[the free ion's multiplets] Pr3Ga5O12 (space group Ia-3d): free f ion's effective moment at 300 K = 3.6 μB
[the free ion's multiplets] La5Sm3Mg2Cu2 (space group F-43m, no. 216): free f ion's effective moment at 300 K = 1.6 μB
[the free ion's multiplets] LuUCN (space group P4/mmm, no. 123): free f ion's effective moment at 300 K = 3.7 μB
[the free ion's multiplets] CsEuCl3 (space group Pm-3m, no. 221): free f ion's effective moment at 300 K = 7.9 μB
[the free ion's multiplets] Sm3CBi (space group Pm-3m, no. 221): free f ion's effective moment at 300 K = 1.6 μB
[the free ion's multiplets] U2Rh3Si5 (space group Ibam, no. 72): free f ion's effective moment at 300 K = 3.7 μB
[the free ion's multiplets] rock-salt EuTe: free f ion's effective moment at 300 K = 7.9 μB